Computed values

Calculations on Ta2V2CN3 (Pmm2, no. 25) with PBEsol+DMFT yield an electronic heat capacity coefficient γ of 9.792 mJ/(mol K²).
Calculations on VZrPt2S8 (P3m1, no. 156) with PBEsol+DMFT yield an electronic heat capacity coefficient γ of 46.90 mJ/(mol K²).
With PBEsol+DMFT, we obtain for Mg3NbAu4 (P4/mmm, no. 123) an electronic heat capacity coefficient γ of 8.480 mJ/(mol K²).
With PBEsol+DMFT, we obtain for ErCoC (P42/mmc) (+1.6% uniaxial strain along [100]) an electronic heat capacity coefficient γ of 15.243 mJ/(mol K²).
With PBEsol+DMFT, we obtain for Ti4ZrN4 (I4/m, no. 87) (in the unit cell of Hf4ZrN4) an electronic heat capacity coefficient γ of 14.931 mJ/(mol K²).
With PBEsol+DMFT, we obtain for SrRh2SiGe (P4/nmm, no. 129) an electronic heat capacity coefficient γ of 5.875 mJ/(mol K²).
With PBEsol+DMFT, we obtain for Ru3Rh4Co (Amm2) an electronic heat capacity coefficient γ of 38.680 mJ/(mol K²).
With PBEsol+DMFT, we obtain for Ta3V2CN4 (P3m1, no. 156) an electronic heat capacity coefficient γ of 8.58 mJ/(mol K²).